First-principles data

- HgB2S2 (P-3m1), element: Hg: a learned potential, harmonic, on a structure that the potential relaxed and DFT didn't lowest optical phonon at Γ (negative if imaginary) by a learned potential 11 cm⁻¹, highest phonon at Γ without the LO shift by a learned potential 1047 cm⁻¹, lowest phonon among the waves that double the cell (negative if imaginary) by a learned potential 6 cm⁻¹, most imaginary phonon (negative, or 0 if there is none) by a learned potential 0 cm⁻¹, top of the phonon spectrum by a learned potential 1047 cm⁻¹, mean phonon frequency by a learned potential 416 cm⁻¹